Q: What does r2SCAN+DMFT at 600 K with J = 1 eV and a fixed double counting give for MoMn (Pm-3m) (j: 1.0, double counting: fixed, bands: r2scan, kelvin: 600)?
A: The magnetic ions' share of the states at the poorer edge of the gap by DMFT, taken as 0 if there is no gap or a wide band sets it is 0.00 %.

Task: estimate the PBEsol+DMFT at 600 K with a fixed double counting result for ThTcCo3 (P-6m2, No. 187) (double counting: fixed, kelvin: 600).
Answer: magnetic ions' share of the states at the poorer edge of the gap by DMFT, taken as 0 if there is no gap or a wide band sets it 0.00 %

Task: estimate the PBEsol+DMFT at 600 K with a fixed double counting result for VCo3Pd2 (C2/m, No. 12) (double counting: fixed, bands: pbesol, kelvin: 600).
Answer: magnetic ions' share of the states at the poorer edge of the gap by DMFT, taken as 0 if there is no gap or a wide band sets it 0.00 %

Task: estimate the PBEsol+DMFT at 600 K with J = 0.62 eV and a fixed double counting result for FeCo8 (I4/mmm, No. 139) (j: 0.62, double counting: fixed, bands: pbesol, kelvin: 600).
Answer: magnetic ions' share of the states at the poorer edge of the gap by DMFT, taken as 0 if there is no gap or a wide band sets it 0.00 %

Q: What does r2SCAN+DMFT at 600 K with a fixed double counting give for A15 Mo3Ge?
A: The magnetic ions' share of the states at the poorer edge of the gap by DMFT, taken as 0 if there is no gap or a wide band sets it is 0.00 %.

Task: estimate the r2SCAN+DMFT at 600 K with a fixed double counting result for Fe2Rh3Si (P2/m, No. 10).
Answer: magnetic ions' share of the states at the poorer edge of the gap by DMFT, taken as 0 if there is no gap or a wide band sets it 0.00 % and mean lasting moment of the Fe atoms by DMFT 2.62 μB

Q: What does r2SCAN+DMFT at 600 K with a fixed double counting give for HfCr4 (P4/nmm, No. 129) (double counting: fixed, bands: r2scan, kelvin: 600)?
A: The magnetic ions' share of the states at the poorer edge of the gap by DMFT, taken as 0 if there is no gap or a wide band sets it is 0.00 % and the mean lasting moment of the Cr atoms by DMFT is 0.18 μB.

Q: What does PBEsol+DMFT at 600 K with U = 3.6 eV and J = 0.48 eV give for cubic BaNbO3 (u: 3.6, j: 0.48, double counting: following, bands: pbesol, kelvin: 600)?
A: The magnetic ions' share of the states at the poorer edge of the gap by DMFT, taken as 0 if there is no gap or a wide band sets it is 0.00 %.